| Compound | Symmetry | Method | Remark | Conduction-band effective mass [m₀] |
|---|---|---|---|---|
| Cs2LaBiTe4 | P2/m, monoclinic | SG4 | doubtful | 0.27 |